Simulation summary

DFT-r2SCAN gives Ge_Si at the Ti5Si3(0001)/Si(111) interface (1.95 × 10¹⁴ atoms per square centimeter) (remark: another sort of site lies lower; the contact is strongly strained; an idealized interface; this method failed its lab check) a relative energy of an interstitial in the bulk of Ti5Si3 (main interface site as zero) of -0.73 eV and a ΔE (substituting for Si in bulk Ti5Si3, relative to the main interface site) of 0.13 eV.

DFT-HSE06 gives Bi_(Ge,Si) at the NiSi0.5Ge0.5(010)/Si0.5Ge0.5(001) interface (1.62 × 10¹⁴ atoms per square centimeter) (remark: an idealized interface; the same calculation in r2SCAN failed its lab check) a ΔE (substituting for Ge in bulk Si0.5Ge0.5, relative to the main interface site) of 1.03 eV, an E_rel (replacing Ge, Si0.5Ge0.5 atomic layer 3, ref. main interface site) of 0.37 eV, an energy on the Ge site in the first atomic layer of Si0.5Ge0.5 relative to the main interface site of 0.00 eV and a ΔE (substituting for Ge in bulk NiSi0.5Ge0.5, relative to the main interface site) of 0.96 eV.

DFT-HSE06 gives the SiO2/Si0.75Ge0.25(001) heterojunction with an interfacial F interstitial (1.66 × 10¹⁴ atoms per square centimeter) (remark: another sort of site lies lower; energies inside the insulator are largely the cost of charging the slab; a lone dopant may differ; an idealized interface; this method failed its lab check) a relative energy of an interstitial in the bulk of Si0.75Ge0.25 (main interface site as zero) of 1.45 eV, an interfacial substitutional (O site) energy offset from the main interface site of -0.40 eV and an E(interstitial at interface) − E(main interface site) of 0.00 eV.